Simulation summary

With diffusion Monte Carlo on cohesion (with LDA's fixed nodes, against r2SCAN), we obtain for antiperovskite Mg3AsN (Pm-3m, #221) a ΔE_coh (DMC − DFT) of -0.13 eV atom⁻¹.

With diffusion Monte Carlo on cohesion (with LDA's fixed nodes, against r2SCAN), we obtain for CsSi2O4(OH) (C2/m, #12) a ΔE_coh (DMC − DFT) of 0.02 eV atom⁻¹.

With diffusion Monte Carlo on cohesion (with LDA's fixed nodes, against r2SCAN), we obtain for BaSi(PO4)2 (C2/m, #12) a ΔE_coh (DMC − DFT) of 0.04 eV atom⁻¹.

Calculations on rhombohedral tetraaluminium tricarbide (R-3m, #166) with diffusion Monte Carlo on cohesion (with LDA's fixed nodes, against r2SCAN) yield a ΔE_coh (DMC − DFT) of -0.04 eV atom⁻¹.

Calculations on Si3BC3S (P-3m1, #164) with diffusion Monte Carlo on cohesion (with LDA's fixed nodes, against r2SCAN+rVV10) yield a ΔE_coh (DMC − DFT) of -0.11 eV atom⁻¹.

With diffusion Monte Carlo on cohesion (with LDA's fixed nodes, against r2SCAN+rVV10), we obtain for wurtzite beryllium monoxide (P63mc, #186) a ΔE_coh (DMC − DFT) of -0.30 eV atom⁻¹.

Calculations on Ba2CaSbO5F (I4mm, #107) with diffusion Monte Carlo on cohesion (with LDA's fixed nodes, against r2SCAN) yield a ΔE_coh (DMC − DFT) of -0.04 eV atom⁻¹.